DFT results

| formula | space group | case | method | remark | maximum PF/τ at 300 K [×10¹⁰ W/(m K² s)] | maximum PF/τ at 600 K [×10¹⁰ W/(m K² s)] | maximum PF/τ at 900 K [×10¹⁰ W/(m K² s)] |
|---|---|---|---|---|---|---|---|
| MgAl2Si2 | P-3m1 | holes | r2SCAN + spin-orbit coupling | The undoped crystal's own electrons and holes change the coefficient by 10 μV/K or more up to 10²¹ per cm³ at 300 K, up to 10²¹ at 600 K and up to 10²¹ at 900 K, and the second set's often at heavier doping and lower temperature too. Those values, of which some even have their sign reversed, hang on the overlap, and on giving electrons and holes the same relaxation time. r2SCAN can close a real gap. HSE06 gives these bands no gap | 1.6 | 4.0 | 4.9 |
| CdInPS | R3m | p-type transport | r2SCAN + spin-orbit coupling | - | 9.0 | 26 | 51 |